crystal; space group; method; remark; result
CrNbS4; P-6m2; LDA; doubtful; unit cell volume (Z = 1) 98.77 Å³
orthorhombic LaIn5; No. 65; r2SCAN; -; "unit cell volume 320.5 Å³; number of formula units Z 2"
Mg16ZrTi7O32; C2; r²SCANh; -; volume of the unit cell (112 atoms) 1206 Å³
cubic BaSrHfNbO6; No. 216; MACE-MPA-0 (machine-learned potential); -; cell volume (Z = 4) 572.0 Å³
cubic AuHgH3; No. 221; PBEsol; -; "unit cell volume 55.94 Å³; number of atoms in the cell 5"
Cs2GeBr4ClI; I4mm; HSE06; -; "volume of the unit cell 683.4 Å³; number of formula units Z 2"
ZnSe (zinc selenide); -; RPBE; -; unit-cell volume (8 atoms) 202.8 Å³
rhombohedral W7Cr6; No. 166; MACE-MPA-0 (machine-learned potential); -; unit cell volume (hexagonal axes, Z = 3) 546.8 Å³
ferroelectric orthorhombic zirconia; -; SevenNet-0 (machine-learned potential); -; "conventional cell volume 141.4 Å³; number of atoms in the cell 12"
La2Mn3ZnGe4; P-4m2; PBEsol; -; "cell volume 180.0 Å³; number of formula units Z 1"
rhombohedral AlIn2GaO6; No. 146; PBEsol; -; "unit cell volume (hexagonal axes) 319.4 Å³; number of atoms in the cell 30"
monoclinic Pb3BiV3O12; No. 9; revPBE+D3; -; "volume of the conventional unit cell 1262 Å³; number of atoms in the cell 76; volume per atom 16.60 Å³"
MnCo2As; I-4m2; r2SCAN; -; "volume of the conventional unit cell 102.1 Å³; number of formula units Z 2"
CdHg2SnTe4; I-4; HSE06; -; "unit cell volume 609.2 Å³; number of atoms in the cell 16"
tetragonal NaBiF4 (sodium bismuth fluoride); No. 123; HSE06; -; unit cell volume (Z = 1) 86.52 Å³
monoclinic copper germanium sulfide; No. 9; HSEsol; -; unit cell volume (24 atoms) 430.8 Å³
orthorhombic RbNa2H3; No. 71; r²SCAN+D4; -; unit-cell volume (Z = 2) 217.4 Å³
rhombohedral KInO2; No. 166; SevenNet-l3i5 (machine-learned potential); -; "cell volume V (hexagonal axes, 12 atoms) 209.9 Å³; volume per atom 17.49 Å³"
orthorhombic Ba2Ir2CoRhB4; No. 21; r2SCAN; -; "unit cell volume 341.1 Å³; number of formula units Z 2; volume per atom 17.06 Å³"
orthorhombic YMg14Sn; No. 38; r2SCAN; -; "unit-cell volume 744.0 Å³; number of formula units Z 2"
monoclinic Y6AsSb5; No. 12; SevenNet-l3i5 (machine-learned potential); -; "conventional cell volume 699.3 Å³; number of formula units Z 2; volume per atom 29.14 Å³"
cubic Bi2Pb2O7; No. 227; MACE-MPA-0 (machine-learned potential); -; volume of the conventional unit cell (88 atoms) 1333 Å³
rhombohedral Li5CuAl2; No. 166; r2SCAN; -; "volume of the unit cell (hexagonal axes, 24 atoms) 367.0 Å³; volume per atom 15.29 Å³"
Zr3AuZn2; P4/mmm; MACE-MPA-0 (machine-learned potential); -; volume of the conventional unit cell (6 atoms) 115.0 Å³
trigonal ordered MoS0.25Se1.75; No. 156; r²SCAN+D3(BJ); -; "cell volume V 241.4 Å³; number of atoms in the cell 12"
Ni3In2Bi2; C2/m; PBEsol; -; cell volume (14 atoms) 265.6 Å³
tetragonal Ce3O; No. 129; r2SCAN; -; "cell volume V 174.1 Å³; number of formula units Z 2"
half-Heusler TiPtGe; -; r2SCAN; -; "unit cell volume (12 atoms) 210.6 Å³; volume per atom 17.55 Å³"
6H-cadmium iodide; No. 156; PBE+D3; -; unit-cell volume (Z = 3) 325.5 Å³
monoclinic Sr3Al2N4; No. 15; r2SCAN; -; unit cell volume (Z = 4) 548.3 Å³
orthorhombic Lu3Si7; No. 65; PBEsol; -; volume of the conventional unit cell (Z = 2) 339.3 Å³
Zr2Sb3; R-3; r2SCAN; -; unit cell volume (hexagonal axes, 30 atoms) 854.4 Å³